DFT results

## Ag2Co3Cu3 (No. 156)
HSE12s results
remark: doubtful: the cell isn't fully relaxed
volume of the conventional unit cell (8 atoms): 113.2 Å³
volume per atom: 14.15 Å³

## lanthanum lutetium oxide (LaLuO3) (No. 11)
DFT-PBEsol results
volume of the conventional unit cell (10 atoms): 141.9 Å³

## ScSe2 (No. 12)
r2SCAN+rVV10 results
volume of the conventional unit cell (12 atoms): 287.0 Å³

## B1 barium telluride
DFT-r2SCAN results
volume of the conventional unit cell (Z = 4): 352.4 Å³

## Al12Ba3S20 (No. 31)
DFT-r2SCAN results
volume of the conventional unit cell: 1622 Å³
number of atoms in the cell: 70

## ordered Zn0.5Cd0.5Se (No. 123)
DFT-PBEsol results
volume of the conventional unit cell (4 atoms): 81.87 Å³
volume per atom: 20.47 Å³

## TiPtCoAl (F-43m)
DFT (LDA) results
remark: not the ground state; doubtful
volume of the conventional unit cell (16 atoms): 212.2 Å³

## SnGeSi2O8 (I-4m2)
DFT-PBEsol results
volume of the conventional unit cell: 240.3 Å³
number of formula units Z: 2
volume per atom: 10.01 Å³

## Hf4N5Zr (No. 71)
DFT-PBEsol results
volume of the conventional unit cell: 229.1 Å³
number of formula units Z: 2

## spinel tin nitride
TPSS results
volume of the conventional unit cell (Z = 8): 754.1 Å³
volume per atom: 13.47 Å³

## RhTi2 (No. 139)
DFT-r2SCAN results
volume of the conventional unit cell (Z = 2): 91.20 Å³

## AlCa2GeP (No. 11)
PET-OMAD-S (machine-learned potential) results
volume of the conventional unit cell (Z = 2): 231.5 Å³

## NbNiGe (P-62m)
DFT-r2SCAN results
volume of the conventional unit cell: 127.8 Å³
number of atoms in the cell: 9

## CuSi3Y (No. 10)
DFT-r2SCAN results
volume of the conventional unit cell: 169.5 Å³
number of formula units Z: 2

## Sc3InS6 (R3)
DFT-r2SCAN results
volume of the conventional unit cell (hexagonal axes): 644.1 Å³
number of formula units Z: 3
volume per atom: 21.47 Å³

## AuCl6Cs2P (No. 123)
PET-MAD-S 1.6 (machine-learned potential) results
volume of the conventional unit cell: 278.0 Å³
number of atoms in the cell: 10
volume per atom: 27.80 Å³

## InN4Sc2Y (No. 166)
DFT-PBEsol results
volume of the conventional unit cell (hexagonal axes, Z = 3): 295.2 Å³

## MgV4O10·4H2O (P-1)
r2SCAN+U results
volume of the conventional unit cell: 293.2 Å³
number of atoms in the cell: 27
volume per atom: 10.86 Å³

## C5H5NIBr (P-1)
r2SCAN+rVV10 results
volume of the conventional unit cell: 366.9 Å³
number of atoms in the cell: 26

## NiSnY (No. 62)
r2SCAN+rVV10 results
volume of the conventional unit cell (Z = 4): 240.1 Å³

## As3Ga2In2Sb (No. 160)
GFN1-xTB (tight binding) results
volume of the conventional unit cell (hexagonal axes): 638.1 Å³
number of formula units Z: 3

## Cu3NaS2Te2Zr (No. 35)
DFT-PBEsol results
volume of the conventional unit cell: 406.3 Å³
number of formula units Z: 2

## CuMgSe2 (Cmc21)
DFT-PBEsol results
volume of the conventional unit cell (Z = 4): 342.9 Å³

## Pb2Sb2Sr (No. 166)
DFT-r2SCAN results
volume of the conventional unit cell (hexagonal axes, 15 atoms): 532.4 Å³